| formula | symmetry | theory | lowest optical phonon at the zone centre (negative if imaginary) [cm⁻¹] | mean lattice thermal conductivity at 300 K [W/(m K)] | lattice thermal conductivity across the c axis at 300 K [W/(m K)] | mean lattice thermal conductivity at 300 K with a single isotope of each element [W/(m K)] |
|---|---|---|---|---|---|---|
| TiSi2C3 | I-4m2 | DFT (PBEsol) | 209.2 | 101.7 | 127.0 | 112.3 |